| crystal | space group | functional | result |
|---|---|---|---|
| C₈H₈Cl₂Pt | No. 14 | r2SCAN+rVV10 | E above hull 180 meV atom⁻¹; atomisation energy per atom 4.75 eV/atom; calculated density 2.97 g/cm³; ΔH_f (incl. SOC) -0.053 eV/atom |
| C₁₀H₁₄CdN₈O₂ | No. 2 | r2SCAN+rVV10 | E above hull 215 meV atom⁻¹; atomisation energy per atom 4.57 eV/atom; calculated density 1.85 g/cm³ |
| Ba3InBi3 | Cmce | r2SCAN+rVV10 | E above hull 5 meV atom⁻¹; atomisation energy per atom 3.42 eV/atom; calculated density 6.53 g/cm³; ΔH_f (incl. SOC) -0.985 eV/atom |
| Rb₂Ni₂PtSe₄ | No. 69 | r2SCAN+rVV10 | E above hull 9 meV atom⁻¹; atomisation energy per atom 3.91 eV/atom; calculated density 5.99 g/cm³; ΔH_f (incl. SOC) -0.743 eV/atom |
| FrNiCoF₆ | No. 74 | r2SCAN+U | E above hull 0.0 meV atom⁻¹; calculated density 5.47 g/cm³; ΔH_f (incl. SOC) -2.460 eV/atom |
| Rb₂CeY₂S₆ | No. 12 | r2SCAN+rVV10 | E above hull 29 meV atom⁻¹; atomisation energy per atom 5.14 eV/atom; calculated density 3.48 g/cm³ |
| CuAlTeS | Cc | r²SCAN | E above hull 45 meV atom⁻¹; atomisation energy per atom 3.83 eV/atom; calculated density 4.62 g/cm³; ΔH_f (incl. SOC) -0.647 eV/atom |
| C₇H₃ClN₄ | No. 14 | r2SCAN+rVV10 | E above hull 394 meV atom⁻¹; atomisation energy per atom 5.27 eV/atom; calculated density 1.65 g/cm³ |
| K2IrH2F8 | P21/c | r²SCAN | E above hull 0.0 meV atom⁻¹; atomisation energy per atom 3.78 eV/atom; calculated density 3.83 g/cm³; ΔH_f (incl. SOC) -2.219 eV/atom |
| Li₂CuNiO₄ | No. 15 | r2SCAN+U | E above hull 38 meV atom⁻¹; calculated density 4.73 g/cm³ |
| LiCeOSe | P4/nmm | r²SCAN | E above hull 0.0 meV atom⁻¹; atomisation energy per atom 5.36 eV/atom; calculated density 5.42 g/cm³ |
| K₂CoI₃Br | No. 11 | r2SCAN+U+rVV10 | E above hull 16 meV atom⁻¹; calculated density 3.71 g/cm³; ΔH_f (incl. SOC) -1.156 eV/atom |